MgMn3TiO8 [#1] was studied in r2SCAN+U, where its formation enthalpy equals -2.4 eV atom⁻¹.

Ba4SiGe3O12 [#1] was studied in DFT-HSE06, where its formation enthalpy equals -2.5 eV atom⁻¹.